Calculated properties

orthorhombic CuMnO2 in Pnma, no. 62 by a study of an altermagnet's splitting in HSE06 (with r2SCAN+U's k-mesh correction) (remark: from a coarse k-mesh) -> mean altermagnetic splitting in HSE06 0.024 eV